mercury lead antimonide (HgPb2Sb2) in R-3m was studied in r2SCAN+rVV10, where its magnetic moment per formula unit equals 0.00 μB.
Within DFT-PBEsol, intermetallic Fe7Co in Pmmm is found to have a total magnetization of 17.57 μB per formula unit.
Within DFT (r2SCAN), Sc4Co3B4 in P6/mmm (remark: the magnetic order is undecided) is found to have a net moment per formula unit of 0.00 μB.
beta-Li2TiO3 in C2/c was studied in DFT (r2SCAN), where its total spin moment per formula unit equals 0.00 μB.
titanium bismuth lanthanum oxide (TiBiLa2O6) in R3 was studied in LAK (remark: another spin order may be lower), where its total magnetic moment equals 1.0 μB/formula unit.
Within rev-vdW-DF2, beta-gold monoselenide is found to have a magnetic moment of 0.00 μB per formula unit.
manganese vanadium oxide (Mn2VO5) in Pnma was studied in hybrid DFT (HSE06) (remark: the magnetic order is undecided), where its total magnetic moment equals 1.00 μB per formula unit.
Within DFT (r2SCAN), nickel copper tin oxide (Ni3Cu2SnO8) in P63mc (remark: another spin order may be lower) is found to have a magnetic moment of 2.00 μB per formula unit.
rubidium tetraiodozincate in P21/m was studied in DFT (r2SCAN), where its net moment equals 0.00 μB/formula unit.
manganese(II) carbodiimide in P63/mmc was studied in DFT (r2SCAN) (remark: not the ground state), where its net magnetic moment equals 5.0 μB/formula unit.
GdSi in Pnma was studied in BEEF-vdW (remark: in its own antiferromagnetic order), where its total spin moment per formula unit equals 0.00 μB.
Within DFT (r2SCAN), manganese cobalt rhodium antimonide (MnCoRhSb) in P4/nmm is found to have a total magnetic moment of 6.0 μB/formula unit.
Within DFT (r2SCAN), titanium oxide (Ti9O17) in P-1 (remark: the magnetic order is undecided) is found to have a total magnetic moment of 1.00 μB/formula unit.
intermetallic MnAl4 in I4/m was studied in DFT (LDA) (remark: other calculations of this phase find no net moment), where its net magnetic moment equals 1.14 μB/formula unit.
lithium palladium platinum antimonide (LiPdPtSb) in P4/nmm was studied in DFT (r2SCAN), where its total magnetic moment per formula unit equals 0.00 μB.
Within DFT (r2SCAN), copper indium gallium oxide (CuInGaO4) in R3m is found to have a total spin moment per formula unit of 1.02 μB.
SrB3C3 in Pm-3n was studied in DFT (r2SCAN), where its total spin moment equals 0.00 μB per formula unit.
NiMnSe2 in Pmc21 was studied in r2SCAN+rVV10, where its total spin moment equals 3.0 μB per formula unit.
sodium tetrachloroberyllate in Pnma was studied in DFT (r2SCAN), where its magnetic moment per formula unit equals 0.00 μB.
Within DFT-PBE, Mn5Si3-type Y5Si3 is found to have a magnetic moment of 0.00 μB per formula unit.
Within DFT (r2SCAN), intermetallic La5ScMg6 in Cmmm is found to have a total spin moment per formula unit of 0.15 μB.
Within DFT-PBE, Hf2N2Se in P-3m1 is found to have a total spin moment of 0.00 μB per formula unit.
Within DFT (r2SCAN), Cu6Sn in C2/m is found to have a total spin moment per formula unit of 0.00 μB.
Within r2SCAN+rVV10, MoSiO5 in I4mm is found to have a net moment m per formula unit of 0.00 μ_B.